First-principles data

[r²SCAN+rVV10] Li4In2H [Cmmm]: energy of formation = -0.3 eV/atom
[r²SCAN+rVV10] lithium thallium scandium chloride (LiTl2ScCl6) [Fm-3m]: density = 4.58 g/cm³, energy above competing phases = -8 meV/atom, cohesive energy = 3.80 eV/atom; vs expt.: LiTl2ScCl6 (phase not stated): density = 4.43 g/cm³ (single crystal, undoped)
[Boltzmann equation in PET-MAD, on a structure that the potential relaxed and DFT didn't] aluminum vanadium oxide (AlVO4) [C2/m], temperature: 600: mean lattice thermal conductivity at 600 K by the Boltzmann equation in a learned potential = 6.90 W/(m K), lattice thermal conductivity in its best direction at 600 K by the Boltzmann equation in a learned potential = 9.61 W/(m K), lattice thermal conductivity in its worst direction at 600 K by the Boltzmann equation in a learned potential = 4.80 W/(m K), ratio of the best direction's lattice thermal conductivity to the worst's at 600 K by the Boltzmann equation in a learned potential = 2.00, mean lattice thermal conductivity with one isotope of each element at 600 K by the Boltzmann equation in a learned potential = 6.91 W/(m K), mean width of the phonons, as a share of their frequency, at 600 K by the Boltzmann equation in a learned potential = 3.6 %
[DFT-PBEsol] TiTaGeSi3 [C2], at 6 GPa: lattice constant a = 4.765 Å, lattice constant b = 8.207 Å, lattice constant c = 4.901 Å, density = 7.643 g/cm³, mean distance to the nearest neighbour = 2.532 Å, shortest distance from Ta to its first shell of neighbours = 2.565 Å
[vdW-DF2] Ru-Ag-Rh compound RuAgRh2 [P3m1], on the lattice of RuAgCu2: density of states within about 0.2 eV of the Fermi level = 1.520 states/eV per atom, mean Fermi velocity = 2.753 10⁵ m/s
[PBEsol on HSE06 bands with spin–orbit coupling] zinc-blende ZnO, +2% uniaxial strain along [001]: electron mobility at 300 K (mean over directions) = 318.4 cm²/(V s), electron mobility at 300 K (along the stress) = 318.3 cm²/(V s), electron mobility at 300 K (across the stress, on average) = 318.4 cm²/(V s); vs expt.: unstrained ZnO (wurtzite, P63mc): electron mobility = 200 cm²/(V s) (bulk)
[PET-MAD-S 1.6 (machine-learned potential)] B2AsSb [P-4m2], +3.6% biaxial strain in the (001) plane, other dimensions held: lowest optical phonon at the zone centre (negative if imaginary) = 158.2 cm⁻¹
[DFT-PBEsol] Pt2Si [I4/mmm], -3% biaxial strain in the (001) plane: lattice constant a = 3.811 Å, lattice constant c = 6.175 Å, density = 15.49 g/cm³, mean distance to the nearest neighbour = 2.452 Å, shortest distance from Pt to its first shell of neighbours = 2.452 Å, longest distance from Pt to its first shell of neighbours = 3.088 Å; vs expt.: unstrained Pt2Si (ZrH2 type, I4/mmm): a = 3.93, c = 5.92 Å; unstrained Pt2Si (α, ZrH2 type, I4/mmm): density = 15.196 g/cm³ (at 34 at.% Si, X-ray density)
[WC] Si2GeC [P-4m2]: density of states within about 0.4 eV of the Fermi level = 0.158 states/eV per atom
[G0W0 with spin-orbit coupling] Li3YBi2Se2S4 [P-3m1]: calculated band gap = 1.5 eV
[r²SCAN+rVV10] NaBi [P4/mmm]: least plasma energy over polarisations = 3.35 eV, share of sunlight that a flat surface absorbs = 25 %, plasmonic quality −ε1/ε2 at 555 nm = 6.99, reflectance at 555 nm = 72 %, contrast of the reflectance between polarisations at 555 nm = 74 points
[DFT (r2SCAN)] sodium niobium molybdenum oxide (NaNbMoO6) [R3] (remark: without LO-TO splitting): top optical phonon = 969 cm-1
[LAK] CsCl-type YIr (remark: doubtful: the k-mesh, or the interpolation on it, may be too coarse): density of states within about 0.2 eV of the Fermi level = 0.189 states/eV per atom, mean Fermi velocity = 2.298 10⁵ m/s
[DFT (r2SCAN)] Li4Mg3GeAs2 [P3m1]: density = 2.94 g/cm³, energy above competing phases = 23 meV/atom, cohesive energy = 2.79 eV/atom
[PET-OMat-S+D3(BJ) (machine-learned potential)] CuTe2Cl [P21/c], sheet, 1 layer: cleavage energy = 0.5 J/m2
[DD-r²SCANH with spin-orbit coupling] γ-PdCl2 [P21/c]: calculated band gap = 2.3 eV